- HfTi3As2 (I4mm): DFT (r2SCAN) adsorption energy of H less that of OH by r2SCAN 1.40 eV